Calculated properties

crystal & space group & functional & result \\
\hline
Na$_2$Y$_3$Au$_4$ & I4/mmm, no. 139 & r2SCAN+rVV10 & unit cell volume (18 atoms) 425.5 Å³ \\
RhTeBr & P2/m & r2SCAN+rVV10 & unit cell volume (6 atoms) 143.2 Å³ \\
Hf4AgZn & P4/mmm & DFT (r2SCAN) & unit cell volume 119.9 Å³; number of atoms in the cell 6 \\
InGeS$_3$ & P$\bar{3}$1m, no. 162 & HSE06+D3(BJ) & unit cell volume 214.6 Å³; number of atoms in the cell 10 \\
VTi3C2Si2 & Pmm2 & DFT (r2SCAN) & unit cell volume 105.7 Å³; number of formula units Z 1; volume per atom 13.22 Å³ \\
ordered Cs$_{0.5}$Rb$_{1.5}$Te$_{1.5}$S$_{1.5}$ & P1, no. 1 & r2SCAN+rVV10 & unit cell volume 350.6 Å³; number of atoms in the cell 10 \\
K$_4$CuCl$_5$ & C2/m, no. 12 & DFT (r2SCAN) & unit cell volume 607.2 Å³; number of formula units Z 2 \\
ErIrSi3 & I4mm & hybrid DFT (HSE06) & unit cell volume 170.6 Å³; number of atoms in the cell 10 \\
HfTa$_2$ & P$\bar{6}$2m, no. 189 & PET-OMat-S (machine-learned potential) & unit cell volume 119.1 Å³; number of atoms in the cell 6; volume per atom 19.84 Å³ \\
NaPtPS$_4$ & I4/mcm, no. 140 & WC & unit cell volume 629.9 Å³; number of atoms in the cell 28 \\
SiGe$_4$C$_3$ & P$\bar{4}$3m, no. 215 & SCAN & unit cell volume (Z = 1) 114.4 Å³ \\
iridium tribromide & C2/m, no. 12 & rev-vdW-DF2 & unit cell volume 428.9 Å³; number of atoms in the cell 16 \\
In$_2$Ga$_2$BAs$_5$ & Cm, no. 8 & DFT (r2SCAN) & unit cell volume (Z = 2) 455.3 Å³; volume per atom 22.76 Å³ \\
Cu$_2$ZnHfS$_4$ & I$\bar{4}$2m, no. 121 & optB88-vdW & unit cell volume 324.9 Å³; number of atoms in the cell 16 \\
CoPd2 & C2/m & DFT (PBEsol) & unit cell volume (12 atoms) 160.9 Å³ \\
TaNi$_2$Te$_3$ & P2$_1$/m, no. 11 & r2SCAN+rVV10 & unit cell volume 273.4 Å³; number of atoms in the cell 12 \\